Calculated properties

Ba3Fe2SnO9 (P-3m1, No. 164) was studied in r2SCAN+U (remark: metallic, and in good metals electrons carry most of the heat), where its K/μ equals 1.59, its P-wave velocity V_P equals 6.29 km/s, its v_t equals 3.68 km/s, its average elastic wave velocity v_m equals 4.08 km/s, its Debye temp. equals 516 K and its minimal lattice thermal conductivity (k_min) equals 1.4 W m⁻¹ K⁻¹.

TlP5 (Pmc2_1, No. 26) was studied in DFT (r2SCAN), where its K/μ equals 1.65, its P-wave velocity V_P equals 3.20 km/s, its v_t equals 1.85 km/s, its average elastic wave velocity v_m equals 2.05 km/s, its Debye temp. equals 213 K and its minimal lattice thermal conductivity (k_min) equals 0.46 W m⁻¹ K⁻¹.

Within r2SCAN+U, Ba3Co2RuO9 (Cm, No. 8) is found to have a K/μ of 1.96, a P-wave velocity V_P of 5.43 km/s, a v_t of 2.99 km/s, an average elastic wave velocity v_m of 3.33 km/s, a Debye temp. of 420 K and a minimal lattice thermal conductivity (k_min) of 1.1 W m⁻¹ K⁻¹.

Within r2SCAN+rVV10, Sr2GaSbP (P2_1/m, No. 11) (remark: metallic, and in good metals electrons carry most of the heat) is found to have a K/μ of 2.05, a P-wave velocity V_P of 3.65 km/s, a v_t of 1.99 km/s, an average elastic wave velocity v_m of 2.22 km/s, a Debye temp. of 213 K and a minimal lattice thermal conductivity (k_min) of 0.44 W m⁻¹ K⁻¹.

Within DFT (r2SCAN), Nb2Cu3Zn (P63/mmc) (remark: metallic, and in good metals electrons carry most of the heat) is found to have a K/μ of 2.19, a P-wave velocity V_P of 5.63 km/s, a v_t of 3.00 km/s, an average elastic wave velocity v_m of 3.35 km/s, a Debye temp. of 415 K and a minimal lattice thermal conductivity (k_min) of 1.1 W m⁻¹ K⁻¹.

ThRu2Si2 (I4/mmm, No. 139) was studied in DFT (r2SCAN) (remark: metallic, and in good metals electrons carry most of the heat), where its K/μ equals 1.80, its P-wave velocity V_P equals 5.67 km/s, its v_t equals 3.20 km/s, its average elastic wave velocity v_m equals 3.56 km/s, its Debye temp. equals 410 K and its minimal lattice thermal conductivity (k_min) equals 1.0 W m⁻¹ K⁻¹.

LiBa2ReN4 (P2_1/m, No. 11) was studied in DFT (r2SCAN), where its K/μ equals 2.11, its P-wave velocity V_P equals 4.13 km/s, its v_t equals 2.23 km/s, its average elastic wave velocity v_m equals 2.48 km/s, its Debye temp. equals 286 K and its minimal lattice thermal conductivity (k_min) equals 0.71 W m⁻¹ K⁻¹.

Within r2SCAN+U, Na2Li3CoO4 (Pnnm, No. 58) is found to have a K/μ of 1.60, a P-wave velocity V_P of 6.83 km/s, a v_t of 3.99 km/s, an average elastic wave velocity v_m of 4.43 km/s, a Debye temp. of 603 K and a minimal lattice thermal conductivity (k_min) of 1.7 W m⁻¹ K⁻¹.

Ca12MgAg5 (Immm, No. 71) was studied in DFT (r2SCAN) (remark: metallic, and in good metals electrons carry most of the heat), where its K/μ equals 2.23, its P-wave velocity V_P equals 3.79 km/s, its v_t equals 2.01 km/s, its average elastic wave velocity v_m equals 2.25 km/s, its Debye temp. equals 210 K and its minimal lattice thermal conductivity (k_min) equals 0.43 W m⁻¹ K⁻¹.

Ni2PdGa3 (P4/mmm, No. 123) was studied in DFT (r2SCAN) (remark: metallic, and in good metals electrons carry most of the heat), where its K/μ equals 3.83, its P-wave velocity V_P equals 4.96 km/s, its v_t equals 2.18 km/s, its average elastic wave velocity v_m equals 2.47 km/s, its Debye temp. equals 314 K and its minimal lattice thermal conductivity (k_min) equals 0.95 W m⁻¹ K⁻¹.

Ca2Sn3O8 (C2/m) was studied in DFT (r2SCAN), where its K/μ equals 2.37, its P-wave velocity V_P equals 6.05 km/s, its v_t equals 3.14 km/s, its average elastic wave velocity v_m equals 3.52 km/s, its Debye temp. equals 436 K and its minimal lattice thermal conductivity (k_min) equals 1.2 W m⁻¹ K⁻¹.

Within DFT (r2SCAN), Ta3W (Cm, No. 8) (remark: metallic, and in good metals electrons carry most of the heat) is found to have a K/μ of 3.34, a P-wave velocity V_P of 4.28 km/s, a v_t of 1.98 km/s, an average elastic wave velocity v_m of 2.23 km/s, a Debye temp. of 256 K and a minimal lattice thermal conductivity (k_min) of 0.68 W m⁻¹ K⁻¹.

Within r2SCAN+rVV10, CuHgSeBr (Pmma, No. 51) is found to have a K/μ of 3.39, a P-wave velocity V_P of 2.74 km/s, a v_t of 1.26 km/s, an average elastic wave velocity v_m of 1.42 km/s, a Debye temp. of 144 K and a minimal lattice thermal conductivity (k_min) of 0.34 W m⁻¹ K⁻¹.

Sc12In3Al (P4/mmm, No. 123) was studied in DFT (r2SCAN) (remark: metallic, and in good metals electrons carry most of the heat), where its K/μ equals 1.49, its P-wave velocity V_P equals 5.49 km/s, its v_t equals 3.27 km/s, its average elastic wave velocity v_m equals 3.62 km/s, its Debye temp. equals 379 K and its minimal lattice thermal conductivity (k_min) equals 0.83 W m⁻¹ K⁻¹.

C5H12Cl2N4OZn (P-1) was studied in r2SCAN+rVV10, where its K/μ equals 2.51, its P-wave velocity V_P equals 3.20 km/s, its v_t equals 1.63 km/s, its average elastic wave velocity v_m equals 1.83 km/s, its Debye temp. equals 251 K and its minimal lattice thermal conductivity (k_min) equals 0.77 W m⁻¹ K⁻¹.

Within r2SCAN+rVV10, La2Fe3 (P-3m1, No. 164) (remark: metallic, and in good metals electrons carry most of the heat) is found to have a K/μ of 1.98, a P-wave velocity V_P of 2.93 km/s, a v_t of 1.61 km/s, an average elastic wave velocity v_m of 1.80 km/s, a Debye temp. of 189 K and a minimal lattice thermal conductivity (k_min) of 0.43 W m⁻¹ K⁻¹.

Within r2SCAN+rVV10, AgRuF7 (P2_1/c, No. 14) is found to have a K/μ of 2.61, a P-wave velocity V_P of 2.86 km/s, a v_t of 1.44 km/s, an average elastic wave velocity v_m of 1.62 km/s, a Debye temp. of 202 K and a minimal lattice thermal conductivity (k_min) of 0.56 W m⁻¹ K⁻¹.

Sn(BF4)F (Cc, No. 9) was studied in r2SCAN+rVV10, where its K/μ equals 2.02, its P-wave velocity V_P equals 3.00 km/s, its v_t equals 1.64 km/s, its average elastic wave velocity v_m equals 1.83 km/s, its Debye temp. equals 226 K and its minimal lattice thermal conductivity (k_min) equals 0.60 W m⁻¹ K⁻¹.

Within DFT (r2SCAN), Bi2O2(SO3) (P1, No. 1) is found to have a K/μ of 1.53, a P-wave velocity V_P of 3.49 km/s, a v_t of 2.06 km/s, an average elastic wave velocity v_m of 2.29 km/s, a Debye temp. of 279 K and a minimal lattice thermal conductivity (k_min) of 0.71 W m⁻¹ K⁻¹.

Within DFT (r2SCAN), Sr2Pd6P3 (P-62m, No. 189) (remark: metallic, and in good metals electrons carry most of the heat) is found to have a K/μ of 2.39, a P-wave velocity V_P of 4.79 km/s, a v_t of 2.48 km/s, an average elastic wave velocity v_m of 2.78 km/s, a Debye temp. of 315 K and a minimal lattice thermal conductivity (k_min) of 0.79 W m⁻¹ K⁻¹.

Within DFT (r2SCAN), GdFe6Ga6 (Immm, No. 71) (remark: metallic, and in good metals electrons carry most of the heat) is found to have a K/μ of 1.78, a P-wave velocity V_P of 5.18 km/s, a v_t of 2.94 km/s, an average elastic wave velocity v_m of 3.26 km/s, a Debye temp. of 400 K and a minimal lattice thermal conductivity (k_min) of 1.0 W m⁻¹ K⁻¹.

Within DFT (r2SCAN), Ca2Mg2Zn (Cmc21) (remark: metallic, and in good metals electrons carry most of the heat) is found to have a K/μ of 2.17, a P-wave velocity V_P of 4.52 km/s, a v_t of 2.41 km/s, an average elastic wave velocity v_m of 2.70 km/s, a Debye temp. of 268 K and a minimal lattice thermal conductivity (k_min) of 0.58 W m⁻¹ K⁻¹.

CaTiO3 (Imma, No. 74) was studied in DFT (r2SCAN), where its K/μ equals 1.84, its P-wave velocity V_P equals 9.07 km/s, its v_t equals 5.09 km/s, its average elastic wave velocity v_m equals 5.67 km/s, its Debye temp. equals 754 K and its minimal lattice thermal conductivity (k_min) equals 2.1 W m⁻¹ K⁻¹. As measured, CaTiO3 (Pnma) has a Debye temperature of 750 K (calorimetric, from low-temperature heat capacity). As measured, CaTiO3 (orthorhombic, Pnma) has a longitudinal speed of sound of 8.84 km/s (polycrystal). As measured, CaTiO3 (perovskite, Pnma) has a transverse speed of sound of 5.07 km/s (isotropic aggregate value).

Within r2SCAN+rVV10, Ga2SnTe (I-42d, No. 122) is found to have a K/μ of 1.75, a P-wave velocity V_P of 3.89 km/s, a v_t of 2.21 km/s, an average elastic wave velocity v_m of 2.46 km/s, a Debye temp. of 237 K and a minimal lattice thermal conductivity (k_min) of 0.48 W m⁻¹ K⁻¹.

Within DFT (r2SCAN), Sc6Ir5Ag (Immm, No. 71) (remark: metallic, and in good metals electrons carry most of the heat) is found to have a K/μ of 2.96, a P-wave velocity V_P of 4.64 km/s, a v_t of 2.24 km/s, an average elastic wave velocity v_m of 2.52 km/s, a Debye temp. of 291 K and a minimal lattice thermal conductivity (k_min) of 0.77 W m⁻¹ K⁻¹.

In4As3Se (I-42m, No. 121) was studied in r2SCAN+rVV10 (remark: metallic, and in good metals electrons carry most of the heat), where its K/μ equals 4.49, its P-wave velocity V_P equals 3.50 km/s, its v_t equals 1.45 km/s, its average elastic wave velocity v_m equals 1.64 km/s, its Debye temp. equals 158 K and its minimal lattice thermal conductivity (k_min) equals 0.37 W m⁻¹ K⁻¹.

Within DFT (r2SCAN), BaCu4P2 (R-3m, No. 166) (remark: metallic, and in good metals electrons carry most of the heat) is found to have a K/μ of 3.55, a P-wave velocity V_P of 4.46 km/s, a v_t of 2.02 km/s, an average elastic wave velocity v_m of 2.28 km/s, a Debye temp. of 266 K and a minimal lattice thermal conductivity (k_min) of 0.73 W m⁻¹ K⁻¹.

Within DFT (r2SCAN), La2ScSnO (P4/mmm, No. 123) (remark: metallic, and in good metals electrons carry most of the heat) is found to have a K/μ of 2.08, a P-wave velocity V_P of 4.23 km/s, a v_t of 2.29 km/s, an average elastic wave velocity v_m of 2.56 km/s, a Debye temp. of 265 K and a minimal lattice thermal conductivity (k_min) of 0.60 W m⁻¹ K⁻¹.

Ti5Mn4Pd (P4/mmm) was studied in DFT (r2SCAN) (remark: metallic, and in good metals electrons carry most of the heat), where its K/μ equals 1.74, its P-wave velocity V_P equals 5.71 km/s, its v_t equals 3.25 km/s, its average elastic wave velocity v_m equals 3.62 km/s, its Debye temp. equals 448 K and its minimal lattice thermal conductivity (k_min) equals 1.2 W m⁻¹ K⁻¹.

Within DFT (r2SCAN), CuGeO3 (R-3, No. 148) is found to have a K/μ of 2.94, a P-wave velocity V_P of 5.48 km/s, a v_t of 2.65 km/s, an average elastic wave velocity v_m of 2.98 km/s, a Debye temp. of 345 K and a minimal lattice thermal conductivity (k_min) of 0.91 W m⁻¹ K⁻¹.

Within r2SCAN+rVV10, BaPtAgSb2 (P4/nmm, No. 129) (remark: metallic, and in good metals electrons carry most of the heat) is found to have a K/μ of 2.32, a P-wave velocity V_P of 3.69 km/s, a v_t of 1.93 km/s, an average elastic wave velocity v_m of 2.16 km/s, a Debye temp. of 220 K and a minimal lattice thermal conductivity (k_min) of 0.49 W m⁻¹ K⁻¹.

Within DFT (r2SCAN), YPdAl3 (Pnma, No. 62) (remark: metallic, and in good metals electrons carry most of the heat) is found to have a K/μ of 1.84, a P-wave velocity V_P of 5.91 km/s, a v_t of 3.32 km/s, an average elastic wave velocity v_m of 3.69 km/s, a Debye temp. of 414 K and a minimal lattice thermal conductivity (k_min) of 0.99 W m⁻¹ K⁻¹.